[r2SCAN with HSE06 band edges] SrZr4(PO4)6 (R-3), Sr on Zr's site, site 6c at 0 0 0.15 (remark: further charges may be stable): emission width at 300 K (electron capture at charge -1) = 0.88 eV
[r2SCAN with HSE06 band edges] ferroelectric lithium metatantalate (#161), Ta antisite on the Li site (remark: further charges may be stable): emission width at 300 K (hole capture at charge +3) = 0.71 eV
[r2SCAN with HSE06 band edges] Mg2 O8 Ti3 (#186), Mg antisite on the Ti site (remark: further charges may be stable): emission width at 300 K (electron capture at charge -1) = 0.73 eV
[r2SCAN with HSE06 band edges] B2 K2 O6 Zr1 (#166), Nd-on-K substitution (remark: further charges may be stable): emission width at 300 K (hole capture at charge +1) = 0.70 eV
[r2SCAN+rVV10 with HSE06 band edges] As4 Mg5 Rb2 (#63), As self-interstitial: emission width at 300 K (electron capture at charge 0) = 0.33 eV
[r2SCAN with HSE06 band edges] CdBe2Se3 (Fdd2), Se vacancy, site 16b at 0.0 0.26 0.14 (remark: further charges may be stable): emission width at 300 K (electron capture at charge +2) = 0.55 eV
[r2SCAN with HSE06 band edges] Ca2 Mg1 O3 (#164), O vacancy, 2d (1/3, 2/3, z) with z = 0.85 (remark: further charges may be stable): emission width at 300 K (electron capture at charge +2) = 0.61 eV
[HSE] zinc-blende AlP (F-43m), Al on P's site (remark: further charges may be stable): emission width at 300 K (hole capture at charge 0) = 0.35 eV
[r2SCAN with HSE06 band edges] orthorhombic dibarium silicate, O vacancy, Wyckoff position 4c at (0.49, 0.25, 0.58) (remark: further charges may be stable; From another starting structure this defect rearranged the whole cell, so a lower form exists, its energies are upper limits, and its levels may be wrong): emission width at 300 K (hole capture at charge 0) = 0.72 eV
[r2SCAN with HSE06 band edges] calcium ethanedioate (#53), N-on-O substitution, 8i Wyckoff site with reduced coordinates (0.18, 0.05, 0.39): emission width at 300 K (hole capture at charge -1) = 0.75 eV
[r2SCAN with HSE06 band edges] Li4 O5 W1 (#2), N-on-O substitution, 2i Wyckoff site with reduced coordinates (0.17, 0.81, 0.57): emission width at 300 K (electron capture at charge 0) = 0.80 eV
[r2SCAN+rVV10 with HSE06 band edges] Ra2SrSe3 (P-3m1), Ra vacancy: emission width at 300 K (electron capture at charge -1) = 0.36 eV